{"compound": "NiCu3IrTa", "space_group": "R3m", "method": "LAK", "remark": "doubtful: it includes the strain energy of another functional's geometry", "TaIrCu4–TaIrNi4 mixing energy (F-43m endmembers as reference) [meV per atom]": 21.84}